1. RhGeSe in P21, #4: r2SCAN single-crystal elastic constant C46 -18.5 GPa